Computed values

Mo2Ru5 in R-3m; DFT-PBEsol; cell volume V (hexagonal axes) 293.0 Å³; number of formula units Z 3
BaYbSbH in P4/nmm; r2SCAN+rVV10; cell volume 211.0 Å³; number of atoms in the cell 8
NaAgSe in I4/mmm; DFT-r2SCAN; unit cell volume (Z = 8) 750.3 Å³
GaAlNP in P3m1; DFT-PBEsol; conventional cell volume 124.0 Å³; number of atoms in the cell 8
YSc4GaN6 in P3m1; DFT-PBEsol; conventional cell volume 136.3 Å³; number of atoms in the cell 12
Rb2H2S in C2/c; DFT-r2SCAN; cell volume 471.1 Å³; number of formula units Z 4; volume per atom 23.55 Å³
Zn3BeTe4 in P-43m; DFT-r2SCAN; cell volume 216.2 Å³; number of formula units Z 1
W in Im-3m; DFT-PBE; conventional cell volume (2 atoms) 32.34 Å³
KFeS2 in C2/c; DFT-PBE; unit cell volume 401.4 Å³; number of formula units Z 4
La3Bi6Sb2As in C2/m; DFT-PBEsol; conventional cell volume 685.2 Å³; number of formula units Z 2; volume per atom 28.55 Å³
iridarsenite (iridium diarsenide) in P21/c; PET-OMat-S (machine-learned potential); unit cell volume (12 atoms) 216.7 Å³
Zn2TiO4 (zinc orthotitanate) in C2/m; MACE-MPA-0 (machine-learned potential); unit-cell volume (Z = 2) 169.6 Å³
LiH4PCO3 in P21/c; HSE06+D3; volume of the unit cell 385.5 Å³; number of atoms in the cell 40
SrPtO3 in Imma; PET-OMat-S (machine-learned potential); unit cell volume 258.7 Å³; number of formula units Z 4
Cs2Br5F in P4mm; r2SCAN+rVV10; unit cell volume 312.5 Å³; number of atoms in the cell 8; volume per atom 39.06 Å³
Sc2InN3 in I4/mmm; SevenNet-0 (machine-learned potential); unit-cell volume (12 atoms) 143.5 Å³; volume per atom 11.96 Å³
Sc6Zr3S2O in C2/m; r2SCAN+D3(BJ); volume of the conventional unit cell 480.9 Å³; number of atoms in the cell 24
Tl6Fe3Cl14 in P1; r2SCAN+U+rVV10; volume of the conventional unit cell 662.9 Å³; number of formula units Z 1
K2NiBr6 in P21/c; r2SCAN+rVV10; cell volume 541.3 Å³; number of atoms in the cell 18
MgTa2Sn in P4/mmm; rMS-RPBEl; volume of the unit cell 75.17 Å³; number of formula units Z 1
Ni5As in C2/m; r2SCAN+rVV10; cell volume 261.5 Å³; number of formula units Z 4; volume per atom 10.90 Å³
LaCBr in C2/m; DFT-r2SCAN; unit cell volume 315.5 Å³; number of formula units Z 4; volume per atom 26.29 Å³
CsBiGeS4 in P21/c; r2SCAN+D4; unit cell volume 806.7 Å³; number of formula units Z 4
lithium tungstate-II; DFT-r2SCAN; cell volume (112 atoms) 1193 Å³; volume per atom 10.65 Å³